We ran r²SCAN+rVV10 on HfSnS2Se2 (#12) and found that its unit cell volume (Z = 2) is 296.3 Å³ and its volume per atom is 24.69 Å³.
We ran r²SCAN+rVV10 on La2YMgTe5 (Cmc21) and found that its conventional cell volume is 1136 Å³ and its number of formula units Z is 4.
We ran LDA on AgPS3 (Immm) (remark: doubtful: it relaxed to a cell whose proportions differ from the given one's by over 8%) and found that its conventional cell volume (Z = 4) is 427.8 Å³ and its volume per atom is 21.39 Å³.
We ran r²SCAN on Cu6Sn (#148) and found that its unit cell volume (hexagonal axes, 21 atoms) is 270.9 Å³.
We ran r²SCAN on ZrPd2 (I4/mmm) and found that its unit-cell volume (6 atoms) is 103.0 Å³ and its volume per atom is 17.17 Å³.
When Sn2Sb2Te3Se2 (Cm) is calculated with PBEsol+D3(BJ), the unit cell volume (Z = 2) is 518.6 Å³.
We ran r²SCAN on Ba2FeAuN (#123) and found that its volume of the conventional unit cell is 125.2 Å³ and its number of formula units Z is 1.
When Tl2Zn3S4 (#21) is calculated with r²SCAN, the volume of the unit cell is 410.8 Å³ and the number of formula units Z is 2.
When rutile-type IrO2 is calculated with LDA, the volume of the unit cell (Z = 2) is 61.79 Å³.
When Mn2Co3Ge (#164) is calculated with r²SCAN, the unit cell volume is 137.8 Å³ and the number of atoms in the cell is 12.
When NbW (Pm-3m) is calculated with WC, the unit cell volume (Z = 1) is 33.28 Å³.
When BaCd2P2 (#164) is calculated with HSE06, the conventional cell volume is 128.4 Å³ and the number of formula units Z is 1.